Simulation summary

Q: What does r2SCAN give for CsCo24Ge26 (C2)?
A: The unit-cell volume is 1408 Å³ and the number of formula units Z is 2.

Q: What does PET-OMAD-S (machine-learned potential) give for zinc-blende BeSe (F-43m)?
A: The unit-cell volume is 135.1 Å³ and the number of formula units Z is 4.

Q: What does r2SCAN give for Cs2NaFe(CN)6 (P21/c)?
A: The unit-cell volume is 628.2 Å³, the number of atoms in the cell is 32 and the volume per atom is 19.63 Å³.

Task: estimate the PBEsol result for antiperovskite Co3SnC.
Answer: unit-cell volume (Z = 1) 54.45 Å³ and volume per atom 10.89 Å³

Task: estimate the r2SCAN result for orthorhombic Cd5Se2Te3 (Immm).
Answer: unit-cell volume (20 atoms) 522.5 Å³ and volume per atom 26.13 Å³

Task: estimate the PBEsol result for cubic Mn2CoCd (F-43m) (remark: not the ground state).
Answer: unit-cell volume (16 atoms) 216.4 Å³

Q: What does r²SCAN+U give for monoclinic Li3FePdO5 (C2/m)?
A: The unit-cell volume (Z = 4) is 365.6 Å³ and the volume per atom is 9.140 Å³.

Task: estimate the EAM (force field) result for orthorhombic Pt5Al (Cmmm).
Answer: unit-cell volume 180.3 Å³, number of atoms in the cell 12 and volume per atom 15.03 Å³